Computed values

Calculations on Ga4Pb (I4/m, tetragonal) with PBEsol yield a unit cell volume of 203.6 Å³, a number of atoms in the cell of 10 and a volume per atom of 20.36 Å³.

With r2SCAN+rVV10, we obtain for TiMo3 (Fm-3m, cubic) a unit-cell volume of 248.4 Å³ and a number of formula units Z of 4.